Crystal, Space group, Method, Remark, Result
Li₂GeSe₃, Cc, r²SCAN, -, cell volume 567.8 Å³; number of formula units Z 4; volume per atom 23.66 Å³
Li₂PdAl, F4̄3m, revPBE, -, unit cell volume 233.1 Å³; number of formula units Z 4
BiSbS₃, R3m, r2SCAN+rVV10, -, "conventional cell volume (hexagonal axes, 15 atoms) 378.5 Å³"
In3AlN2P2, Pmm2, PET-OMAD-S (machine-learned potential), -, unit cell volume (8 atoms) 148.4 Å³
La3AgSiS7, P63, MACE-MPA-0 (machine-learned potential), -, unit cell volume (24 atoms) 557.8 Å³; volume per atom 23.24 Å³
W₄Zn₃, C2/m, r²SCAN, -, conventional cell volume (84 atoms) 1292 Å³; volume per atom 15.38 Å³
AlBP₂, P3m1, PET-OMat-S+D3(BJ) (machine-learned potential), -, cell volume V (Z = 3) 187.2 Å³
SrIn₂As₂, P6₃/mmc, "PBEsol, at 300 K with vibrations, on the crystal relaxed again in that", -, unit cell volume 281.5 Å³; number of atoms in the cell 10
CdMoN₂, P6₃mc, SCAN, -, unit cell volume 95.58 Å³; number of atoms in the cell 8
TaCd₃, Pm3̄m, PBEsol, -, unit cell volume (4 atoms) 75.06 Å³
GaB₃N₃As, Pmm2, GFN1-xTB (tight binding), -, volume of the conventional unit cell 95.52 Å³; number of formula units Z 1; volume per atom 11.94 Å³
Mg₂CdZnTe₄, R3m, MACE-MPA-0 (machine-learned potential), -, unit cell volume (hexagonal axes) 812.3 Å³; number of formula units Z 3
Mo₆SiAs, Pm3̄, HSEsol, -, cell volume (8 atoms) 114.2 Å³
Hf₃Au₄, R3̄, r²SCAN, -, "conventional cell volume (hexagonal axes, 42 atoms) 802.9 Å³"
Cu₄BS₃, R3̄, HSE06, -, "cell volume V (hexagonal axes, Z = 6) 759.4 Å³; volume per atom 15.82 Å³"
Li3FeO4, Pmn21, PBE, -, unit cell volume 171.5 Å³; number of atoms in the cell 16; volume per atom 10.72 Å³
Cu₂ReMoO₆, R3̄, MACE-MPA-0 (machine-learned potential), -, unit-cell volume (hexagonal axes) 336.5 Å³; number of formula units Z 3
PdPt₂Al₃, P4/mmm, PBEsol, -, cell volume V 85.49 Å³; number of formula units Z 1
La₂Pt₃Si, Pmm2, r2SCAN+rVV10, -, unit cell volume 132.5 Å³; number of atoms in the cell 6; volume per atom 22.08 Å³
MgS, P63mc, r2SCAN+D3(BJ), -, unit cell volume 268.1 Å³; number of atoms in the cell 12
NaAgAu₂Br₆, P1, r2SCAN+rVV10, -, volume of the conventional unit cell (Z = 1) 286.6 Å³
AlMo, P2/m, PBEsol, -, unit cell volume (Z = 3) 91.28 Å³; volume per atom 15.21 Å³
Zr₃Ni₂PdAl₃, P6̄2m, r²SCAN, -, unit cell volume 148.6 Å³; number of atoms in the cell 9
TaNb₃As₄P₄, P1, HSE06, -, cell volume V (12 atoms) 202.4 Å³; volume per atom 16.86 Å³
Ca₂La₄Pd₃Pt₃, I4/mmm, HSE06, -, conventional cell volume 571.9 Å³; number of formula units Z 2
Ba₂ThIrO₆, Fm3̄m, r²SCAN, -, cell volume (Z = 4) 623.2 Å³
NbMo₃S₈, P6̄m2, GFN1-xTB (tight binding), doubtful: it relaxed to a cell whose proportions differ from the given one's by over 8%, conventional cell volume 208.6 Å³; number of atoms in the cell 12
CsRbCd₂P₂, P3̄m1, PET-MAD-S 1.6 (machine-learned potential), -, volume of the unit cell (6 atoms) 187.4 Å³; volume per atom 31.24 Å³
MoSe₃, Imma, HSEsol, -, conventional cell volume (16 atoms) 347.1 Å³
LuTlPI, R3m, PET-OMat-S+D3(BJ) (machine-learned potential), -, "unit-cell volume (hexagonal axes, 12 atoms) 362.6 Å³"
2H-SnS₂, P3̄m1, BLYP, it relaxed far from the starting structure, volume of the conventional unit cell 133.7 Å³; number of atoms in the cell 3; volume per atom 44.56 Å³
YFeC₂, Cc, PET-OMat-S (machine-learned potential), -, volume of the conventional unit cell 194.7 Å³; number of formula units Z 4; volume per atom 12.17 Å³